## orthorhombic Cl3 S1 U1 (space group Imma)
r2SCAN+rVV10 shifted to the HSE06 gap results
refractive index at 589 nm for light polarized along a: 2.61
refractive index at 589 nm for light polarized along b: 2.27
index of refraction along c at a wavelength of 589 nm: 2.11